We ran SCAN on tetragonal CoCu2In (space group P4/mmm) (on the lattice of PdCu2In) and found that its density of electronic states g(E) within roughly 0.2 eV on either side of the Fermi level is 0.323 states/eV per atom, its average Fermi velocity is 8.023 10⁵ m/s, its spin polarization near the Fermi level is -7.71 % and its maximum local spin moment is 1.878 Bohr magnetons.
When rhombohedral Ti2GaC (space group R3m) (+1% uniaxial strain along [1-100]) is calculated with r2SCAN+SOC, the density of electronic states g(E) within roughly 0.2 eV on either side of the Fermi level is 0.293 states/eV per atom and the average Fermi velocity is 4.770 10⁵ m/s.
We ran rev-vdW-DF2 on monoclinic InNbS3 (space group P21/m) and found that its density of electronic states g(E) within roughly 0.2 eV on either side of the Fermi level is 0.203 states/eV per atom.
When a (010)-oriented surface of orthorhombic FePd6Au5 (space group Cmmm) (11.9 Å film) is calculated with PBEsol, the density of electronic states g(E) within roughly 0.2 eV on either side of the Fermi level is 0.623 states/eV per atom, the spin polarization near the Fermi level is -20.76 % and the maximum local spin moment is 3.404 Bohr magnetons.
When orthorhombic TiW3 (space group Cmcm) is calculated with MS1, the density of electronic states g(E) within roughly 0.2 eV on either side of the Fermi level is 0.822 states/eV per atom.
When MgNbCo4Ga2 (space group P4/mmm) is calculated with r2SCAN, the density of electronic states g(E) within roughly 0.2 eV on either side of the Fermi level is 0.497 states/eV per atom, the spin polarization near the Fermi level is 44.44 % and the maximum local spin moment is 0.560 Bohr magnetons.
When rhombohedral CdScSe2 (space group R-3m) is calculated with PBEsol, the density of electronic states g(E) within roughly 0.2 eV on either side of the Fermi level is 0.617 states/eV per atom, the average Fermi velocity is 3.394 10⁵ m/s, the GH is 29.68 GPa, the Hill Young's modulus EH is 75.79 GPa, the second-order elastic constant C11 is 101.1 GPa and the second-order elastic constant C12 is 32.04 GPa.
When rhombohedral Sc2MoS (space group R-3m) is calculated with r2SCAN, the density of electronic states g(E) within roughly 0.2 eV on either side of the Fermi level is 0.689 states/eV per atom, the average Fermi velocity is 2.733 10⁵ m/s, the spin polarization near the Fermi level is -5.73 % and the maximum local spin moment is 0.784 Bohr magnetons.
When tetragonal MnGaGe (space group P4/nmm) is calculated with rVV10, the density of electronic states g(E) within roughly 0.2 eV on either side of the Fermi level is 0.622 states/eV per atom, the spin polarization near the Fermi level is -5.41 % and the maximum local spin moment is 2.125 Bohr magnetons. When MnGaGe (P4/nmm) is measured, the ordered moment is 1.66 μB (Cu2Sb type, for Mn, M(I) site).
When cubic Sr2RuAlO6 (space group Fm-3m) (+2% biaxial strain in the (001) plane) is calculated with PBEsol+SOC (remark: not the ground state), the density of electronic states g(E) within roughly 0.2 eV on either side of the Fermi level is 0.288 states/eV per atom, the maximum local spin moment is 1.599 Bohr magnetons and the largest magnitude of the atomic orbital moment μL is 0.038 Bohr magnetons.
We ran PBEsol on orthorhombic V6CrRu (space group Cmmm) (at 5 GPa) and found that its density of electronic states g(E) within roughly 0.2 eV on either side of the Fermi level is 1.023 states/eV per atom.
When tetragonal Ti4NbGa3 (space group I4/mmm) is calculated with r2SCAN, the density of electronic states g(E) within roughly 0.2 eV on either side of the Fermi level is 0.449 states/eV per atom.
We ran MGGAC on BaPt2P (space group I41/amd) (+4.5% biaxial strain in the (110) plane, other dimensions held) and found that its density of electronic states g(E) within roughly 0.2 eV on either side of the Fermi level is 0.262 states/eV per atom.
We ran SCAN on tetragonal FeCoNi2 (space group P4/mmm) (+1% biaxial strain in the (001) plane) and found that its density of electronic states g(E) within roughly 0.2 eV on either side of the Fermi level is 0.542 states/eV per atom, its average Fermi velocity is 4.337 10⁵ m/s, its spin polarization near the Fermi level is -48.45 % and its maximum local spin moment is 3.013 Bohr magnetons.
When tetragonal Pu2Pt2Ga (space group P4/mbm) is calculated with r2SCAN-L (remark: not the ground state), the density of electronic states g(E) within roughly 0.2 eV on either side of the Fermi level is 1.540 states/eV per atom, the spin polarization near the Fermi level is 60.99 % and the maximum local spin moment is 4.933 Bohr magnetons.
We ran BEEF-vdW on hexagonal ZrSeTe (space group P63mc) and found that its density of electronic states g(E) within roughly 0.2 eV on either side of the Fermi level is 0.257 states/eV per atom.